Computed values

| Crystal | Space group | System | Method | Remark | Formation energy from the elements [eV/atom] |
|---|---|---|---|---|---|
| Sr2V0.467Co0.533O4 | I4/mmm | random alloy | r2SCAN+U | One of its two starts of the spins gave no result, and may have been far lower, so its energies are only upper limits | -2.68 |
| Ba(VO)₂(PO₄)₂ | No. 14 | - | r2SCAN+U | - | -2.74 |
| Ti2NbCu3 | P-6m2 | - | MS0 | doubtful: it includes the strain energy of another functional's geometry | 0.17 |
| CsTl₂U₃Se₈ | No. 8 | - | r2SCAN+rVV10 | - | -1.22 |
| Gd₂Ni₂Sn | No. 65 | - | r2SCAN | - | -0.54 |
| B₃PS₃ | No. 20 | - | r2SCAN | - | -0.41 |
| ordered Si₀.₃₇₅Ge₀.₆₂₅ | No. 38 | - | mBEEF | doubtful: it includes the strain energy of another functional's geometry | 0.01 |
| CsSbH₂Cl₈ | No. 2 | - | r2SCAN+rVV10 | - | -1.13 |